First-principles data

formula, symmetry, system, method, magnetic moment [μ_B/atom]
Ni2Te2Ti, P-3m1, -, PBEsol, 0.00
O8VW3, Immm, "-3.6% uniaxial strain along [001], other dimensions held", r²SCAN, 0.06